## KSH (space group P21/m)
r²SCAN results
S_vib at 50 K: 12.9 J/(mol K)
S_vib at 100 K: 36.3 J/(mol K)
S_vib at 200 K: 71.1 J/(mol K)
S_vib at 298 K: 94.8 J/(mol K)
S_vib at 600 K: 139.5 J/(mol K)
S_vib at 1000 K: 173.7 J/(mol K)